Simulation summary

1. monoclinic F4O2Tl2U in C2/m: HSE computed direct gap E_g^dir 3.97 eV, computed band-gap energy (incl. SOC) 3.81 eV, computed direct gap E_g,dir with spin-orbit coupling included 3.81 eV
2. monoclinic O6Te2Ti in P21/c, temperature: 300 K: r²SCAN median free path of the heat carriers 5.2 nm, median heat-carrier speed 2.0 km/s, median phonon lifetime (heat-carrying modes) 3.0 ps